formula & symmetry & case & method & isomer shift at Sn nuclei (CaSnO3 or SnO2 standard) [mm/s] & nuclear quadrupole splitting of Sn [mm/s] & electric field gradient Vzz at Sn [×10²¹ V/m²] & EFG asymmetry parameter η at the Sn site \\
\hline
monoclinic CaSn2Zn2 & C2/m & 119Sn Mössbauer effect & r2SCAN & 1.90 & -0.96 & 10.8 & 0.68 \\
tetragonal CaPt2SiSn & P4/nmm & 119Sn Mössbauer effect & r2SCAN & 1.70 & 0.94 & -11.3 & 0.00 \\
monoclinic Hg3Rb2S8Sn2 & P2_1/c & 119Sn Mössbauer effect & r2SCAN+rVV10 & 1.31 & 0.60 & -6.48 & 0.87 \\
PtSnTe & P213 & 119Sn Mössbauer spectrum & r2SCAN & 2.07 & -1.60 & 19.3 & 0.00 \\
orthorhombic Al5La12Sn & Immm & 119Sn Mössbauer effect & r2SCAN & 1.83 & 0.68 & -7.28 & 0.90 \\
tetragonal Rh2ScSn & P4/mmm & 119Sn Mössbauer effect & r2SCAN & 1.44 & -0.58 & 7.00 & 0.00 \\
monoclinic GeRh2Sn & P2_1/c & 119Sn Mössbauer effect & r2SCAN & 1.75 & -0.92 & 9.74 & 0.94 \\
Rb3Mn2SnCl9 & P-3m1 & 119Sn Mössbauer spectrum & r2SCAN+rVV10 & 4.33 & 0.08 & -0.93 & 0.00 \\
NiAu14Sn & Amm2 & 119Sn Mössbauer spectrum & r2SCAN & 1.89 & 0.57 & -6.82 & 0.01 \\
rhombohedral Mn2O6SnZr & R3 & 119Sn Mössbauer effect & r2SCAN & 0.12 & -0.13 & 1.53 & 0.00 \\